First-principles data

Rb2LiNd(BO3)2 (space group Pbcm) by r2SCAN -> mean net atomic charge of Rb from Bader analysis 0.87 e, mean net atomic charge of Li from Bader analysis 0.89 e, mean net atomic charge of Nd from Bader analysis 2.24 e, mean net atomic charge of B from Bader analysis 2.38 e, mean net atomic charge of O from Bader analysis -1.60 e
Mg5Rh2Pd (space group Pbam) by r2SCAN -> mean net atomic charge of Mg from Bader analysis 1.52 e, mean net atomic charge of Rh from Bader analysis -2.69 e, mean net atomic charge of Pd from Bader analysis -2.23 e
monoclinic intermetallic MnZn13 (space group No. 12) by r2SCAN -> mean net atomic charge of Mn from Bader analysis 0.20 e, mean net atomic charge of Zn from Bader analysis -0.02 e
PrCo3Ga2 (space group P6/mmm) by r2SCAN -> mean net atomic charge of Pr from Bader analysis 1.42 e, mean net atomic charge of Co from Bader analysis -0.37 e, mean net atomic charge of Ga from Bader analysis -0.16 e
monoclinic C6H4Br2O2S (space group No. 9) by r2SCAN+rVV10 -> mean net atomic charge of C from Bader analysis 0.27 e, mean net atomic charge of H from Bader analysis 0.07 e, mean net atomic charge of O from Bader analysis -1.14 e, mean net atomic charge of S from Bader analysis 0.37 e, mean net atomic charge of Br from Bader analysis 0.00 e
Y2FeAlC (space group P4/mmm) by r2SCAN -> mean net atomic charge of Y from Bader analysis 1.61 e, mean net atomic charge of Fe from Bader analysis 0.02 e, mean net atomic charge of Al from Bader analysis -1.39 e, mean net atomic charge of C from Bader analysis -1.84 e
La4Ru2Ag3 (space group C2/c) by r2SCAN -> mean net atomic charge of La from Bader analysis 1.19 e, mean net atomic charge of Ru from Bader analysis -1.20 e, mean net atomic charge of Ag from Bader analysis -0.79 e
cubic Mn11Si5 (manganese silicide) (space group No. 221) by r2SCAN -> mean net atomic charge of Mn from Bader analysis 0.09 e, mean net atomic charge of Si from Bader analysis -0.19 e